DFT results

According to PBEsol+DMFT, CuAg<sub>2</sub>Ni<sub>3</sub>O<sub>6</sub> in C2/m has an electronic specific heat coefficient C<sub>el</sub>/T of 91.37 mJ/(mol K²). At the r2SCAN+U level, Ba3Fe2InO9 in P-3m1 shows a distance to the convex hull of 49 meV/atom, a D(E<sub>F</sub>) of 0.18 per eV per atom, a band value of the electronic specific heat coefficient of 6.5 mJ/(mol K²) and a theoretical density of 6.62 g/cm^3. At the DFT (PBEsol) level, TaCo<sub>2</sub>Al in P4/mmm shows a lowest Γ-point phonon frequency excluding acoustic modes (imaginary reported as negative) of 144.2 cm-1, an α<sub>V</sub>/3 (300 K) of 8.893 ppm/K, a Grüneisen γ(300 K) of 1.887, a heat capacity at constant pressure (300 K) of 93.60 J/(mol K) and an entropy at 298.15 K of 112.88 J/(mol K). According to DFT (r2SCAN), Na<sub>3</sub>VO<sub>4</sub>·3H<sub>2</sub>O in R3 has a Cv (T = 50 K) of 37 J/(mol K), a Cv (T = 100 K) of 116 J/(mol K), a Cv (T = 200 K) of 202 J/(mol K), a Cv (T = 298 K) of 250 J/(mol K), a Cv (T = 600 K) of 321 J/(mol K) and a Cv (T = 1000 K) of 360 J/(mol K). According to DFT (r2SCAN), Ag<sub>3</sub>AuIn<sub>2</sub> in Cmmm has a distance to the convex hull of 82 meV/atom, a cohesive energy E<sub>c</sub> of 2.88 eV per atom, a D(E<sub>F</sub>) of 0.30 per eV per atom, a band value of the electronic specific heat coefficient of 4.20 mJ/(mol K²), a theoretical density of 10.93 g/cm^3 and a formation energy with SOC of -0.075 eV per atom. At the r2SCAN+rVV10 level, ordered HfSe<sub>0.5</sub>S<sub>1.5</sub> in P-3m1 shows a Cv (T = 50 K) of 19.2 J/(mol K), a Cv (T = 100 K) of 41.1 J/(mol K), a Cv (T = 200 K) of 62.1 J/(mol K), a Cv (T = 298 K) of 68.7 J/(mol K), a Cv (T = 600 K) of 73.2 J/(mol K) and a Cv (T = 1000 K) of 74.1 J/(mol K). At the r2SCAN+rVV10, harmonic, at constant volume level, BaAg<sub>4</sub>Te<sub>3</sub> in Cmcm (element: Te) shows a C<sub>V</sub>(298 K) from r2SCAN harmonic phonons of 196.8 J/(mol K). According to DFT (r2SCAN), YO(OH) in P2<sub>1</sub>/m has a vibrational entropy at 50 K of 2.8 J/(mol K), a vibrational entropy at 100 K of 13.6 J/(mol K), a vibrational entropy at 200 K of 42.0 J/(mol K), a vibrational entropy at 298 K of 67.6 J/(mol K), a vibrational entropy at 600 K of 122.4 J/(mol K) and a vibrational entropy at 1000 K of 167.2 J/(mol K).